Simulation summary

compound & symmetry & functional & remark & result \\
\hline
trigonal AsS$_2$ & P-3m1, #164 & DFT-r2SCAN & doubtful & average Fermi velocity 4.606 10⁵ m/s \\
EuAu2(SO4)4 & C2/m & DFT-HSE06 & - & calculated bandgap 0.09 eV \\